Calculated properties

Q: What does r²SCAN give for Sc2PtSi3 in Fmmm?
A: The unit cell volume is 832.8 Å³ and the number of atoms in the cell is 48.

Task: estimate the r²SCAN result for B2 Eu1 O6 Sn1 in R-3.
Answer: unit cell volume (hexagonal axes, 30 atoms) 357.3 Å³ and volume per atom 11.91 Å³

Q: What does GGA-PBE give for F12 Pd1 Pt1 Rb4 in R-3m?
A: The unit cell volume (hexagonal axes, Z = 3) is 1022 Å³ and the volume per atom is 18.92 Å³.

Task: estimate the r²SCAN result for KNaNi2F6 in Cmcm.
Answer: unit cell volume (40 atoms) 485.6 Å³

Task: estimate the PET-MAD-S 1.6 (machine-learned potential) result for CdZnTe2 in P3m1.
Answer: unit cell volume (4 atoms) 127.0 Å³

Task: estimate the LDA result for Ge2Bi2Te5 in R3m.
Answer: unit cell volume (hexagonal axes) 817.0 Å³ and number of formula units Z 3

Q: What does HSE give for Pd4Ni4Sn3Ge in Cm (remark: doubtful: it relaxed to a cell whose proportions differ from the given one's by over 8%)?
A: The unit cell volume is 365.0 Å³ and the number of formula units Z is 2.

Q: What does r2SCAN+U+rVV10 give for MnCl (manganese(I) chloride) in R-3m?
A: The unit cell volume (hexagonal axes, Z = 6) is 259.3 Å³ and the volume per atom is 21.61 Å³.

Task: estimate the SevenNet-l3i5 (machine-learned potential) result for Al2 B1 Ga1 Sb4 in Pm.
Answer: unit cell volume 212.7 Å³, number of formula units Z 1 and volume per atom 26.59 Å³

Task: estimate the PET-OMat-S (machine-learned potential) result for Li1 O2 Tl1 in I4_1/amd.
Answer: unit cell volume (16 atoms) 200.4 Å³

Task: estimate the GGA-PBE result for spinel CuV2S4.
Answer: unit cell volume 951.4 Å³ and number of formula units Z 8

Task: estimate the r2SCAN+rVV10 result for CsTbSe4 in P4/nbm.
Answer: unit cell volume 350.6 Å³ and number of formula units Z 2

Task: estimate the GGA-PBEsol result for ordered Si0.5Ge0.1Sn0.4 in I-4m2.
Answer: unit cell volume (20 atoms) 515.5 Å³

Q: What does r²SCAN give for O2 Pr1 Rb1 in R-3m?
A: The unit cell volume (hexagonal axes) is 225.1 Å³ and the number of atoms in the cell is 12.

Q: What does r2SCAN+rVV10 give for C4H4N2O2 in Pbca?
A: The unit cell volume (48 atoms) is 460.8 Å³.

Task: estimate the PET-MAD-S 1.6 (machine-learned potential) result for hexagonal diamond elemental silicon.
Answer: unit cell volume (4 atoms) 80.84 Å³ and volume per atom 20.21 Å³